| Crystal | Space group | Case | Theory | Remark | Result |
|---|---|---|---|---|---|
| Ca2FePbO6 | I4/m | on the lattice of Sr2FePbO6 | HSE06 | - | density of states within about 0.2 eV of the Fermi level 0.061 states/eV per atom; spin polarisation near the Fermi level 72.88 %; largest spin moment on one atom 3.492 μB |
| monoclinic Ba2ScF8 | C2/m | - | r2SCAN shifted to the HSE06 gap | - | calculated onset above band gap 0.09 eV; onset of direct absorption at 10 per μm 2.30 eV; direct absorption at 589 nm 0.49 per μm; efficiency of an ideal solar cell 0.5 μm thick by direct absorption 18.9 % |
| monoclinic Tl2SnS3 | C2/m | - | rVV10 | - | formation energy -0.44 eV per atom |
| PrZr3F15 | R3m | - | r²SCAN | - | powder d 0.24 pm/V; largest d with pump and harmonic polarised alike 0.38 pm/V; Miller ratio 0.080 pm/V |
| tetragonal AlGaAs2 (112) [zincblende (110)]/tetragonal Ga2AsP (100) [zincblende (110)], lattice match 2 | - | - | r2SCAN+rVV10 with HSE06 band edges | not checked against measurements | valence offset (film less substrate) -0.05 eV; conduction offset (film less substrate) -0.06 eV |
| cubic Ba2PtHfO6 | Fm-3m | electrons in the conduction band | HSE06+SOC | - | Seebeck coefficient at 600 K (doping 1e+18 per cm³) -721 μV/K; Seebeck coefficient at 600 K (doping 1e+19 per cm³) -522 μV/K; Seebeck coefficient at 600 K (doping 1e+20 per cm³) -326 μV/K; Seebeck coefficient at 600 K (doping 1e+21 per cm³) -143 μV/K |
| F-43m NiMnSb(100) on P4/mmm MnIr(110) | - | - | r2SCAN+rVV10 | - | work of separation 3.19 J/m²; shortest distance across 2.29 Å; contact potential -0.90 eV |
| orthorhombic Cs8Bi2Te | Immm | - | r2SCAN+rVV10 shifted to the HSE06 gap | - | refractive index at long wavelengths 2.54; electronic permittivity 6.46; refractive index at 589 nm 3.01; birefringence at long wavelengths 0.064; birefringence at 589 nm 0.251; onset of direct absorption at 1 per μm 1.28 eV |
| ordered WSe0.5Te1.5 | - | neutral Te_Se in a sheet, 36-atom cell | PBEsol | - | density of states within about 0.4 eV of the Fermi level 0.252 states/eV per atom |
| trigonal Mn2Fe3Al4 | P-3m1 | at 4 GPa | PBEsol | - | volume 11.6 Å³ per atom |
| Co2Pt7 | P-31m | on the lattice of Rh2Pt7 | PBEsol+DMFT | - | largest lasting moment of a d shell in the paramagnet 1.698 μB; largest instantaneous moment of a d shell 1.940 μB |
| cubic CrIr3 | Pm-3m | Ni_Ir, 8.33% Ni | PBEsol+DMFT | - | largest lasting moment of a d shell in the paramagnet 1.071 μB; largest instantaneous moment of a d shell 2.280 μB |
| trigonal MgInAlSiS6 | P3_1 | - | r²SCAN | - | volume 22.9 Å³ per atom |
| monoclinic Ti4NbMn | C2/m | - | r²SCAN | - | mean interband ε2 from 800 to 2500 nm 46 |
| Ba2CdS3 | Pnma | - | r2SCAN+rVV10 | - | isochoric specific heat at 298 K 0.294 J/(g K) |
| Hf2Ru5InB2 | P4/mbm | - | r²SCAN | - | colour CIELAB (L*) 73; colour CIELAB (a*) 0.00; colour CIELAB (b*) -3; colour CIELAB (C*) 3 |